{"compound": "monoclinic CH3NH3SnCl3", "space_group": "Pm", "method": "r2SCAN+SOC", "r2SCAN gap with the coupling [eV]": 2.22}
{"compound": "rhombohedral BeMg3S3Se", "space_group": "R3m", "method": "r2SCAN meta-GGA", "lowest optical phonon at the zone centre (negative if imaginary) [cm⁻¹]": 44.93, "mean electronic relative permittivity": 4.172, "long-wavelength refractive index (mean over directions)": 2.043, "birefringence (extraordinary less ordinary index)": -0.020}
{"compound": "orthorhombic KY2AuTe4", "space_group": "Cmcm", "method": "r2SCAN+rVV10", "energy of formation [eV/atom]": -1.33}
{"compound": "Pt3Sc on amorphous HfO2", "method": "r2SCAN with HSE06 band edges", "remark": "a learned potential made the glass; doubtful", "hole barrier [eV]": 3.359}